Q: What does r2SCAN give for the (12-2) surface of Cu3Nb2O8 [P-1] (ending in CuO3 over CuNb2O2)?
A: The local moment on the copper atoms nearest the surface is 0.55 μB.

Task: estimate the r2SCAN+U result for Li3TiF6(010) [C2/c, #15] (3 Li termination above Li6F12).
Answer: local moment on the titanium atoms nearest the surface 0.69 μB

Q: What does r2SCAN give for Ni3Ir2(10-11) [R-3m, #166] (half a plane of Ni termination above Ni and Ir)?
A: The local moment on the nickel atoms nearest the surface is 0.94 μB and the local moment on the iridium atoms nearest the surface is 0.45 μB.

Q: What does r2SCAN+U give for the (110) surface of TiVF6 [Fm-3m] (ending in 2 F over TiVF2)?
A: The local moment on the vanadium atoms nearest the surface is 2.14 μB.

Q: What does r2SCAN give for CaCrOTe2(20-1) [C2/m, #12] (half a plane of Te termination above half a plane of Cr, half a plane of Te and Te)?
A: The local moment on the chromium atoms nearest the surface is 1.91 μB.

Q: What does r2SCAN give for UCu4Ag(100) [F-43m, #216] (half a plane of Ag termination above 2 Cu)?
A: The local moment on the uranium atoms nearest the surface is 2.45 μB.

Q: What does r2SCAN give for RhPt4(121) [I4/m, #87] (RhPt4 termination above RhPt4)?
A: The local moment on the platinum atoms nearest the surface is 0.31 μB and the local moment on the rhodium atoms nearest the surface is 1.03 μB.

Task: estimate the r2SCAN result for the (20-1) surface of La3Co2Zn2 [C2/m] (ending in half a plane of La over LaZn).
Answer: local moment on the cobalt atoms nearest the surface 1.48 μB

Task: estimate the r2SCAN+U result for cubic perovskite KMnF3(110) [Pm-3m, #221] (half a plane of F termination above KMnF).
Answer: local moment on the manganese atoms nearest the surface 4.05 μB

Task: estimate the r2SCAN result for SrCu2O3(111) [Cmmm, #65] (O termination above Cu).
Answer: local moment on the copper atoms nearest the surface 0.38 μB

Q: What does r2SCAN+U give for the (011) face of Sr2Mn(PO4)(P2O7) [P21/c, #14] (SrO4 termination above O)?
A: The local moment on the manganese atoms nearest the surface is 3.34 μB.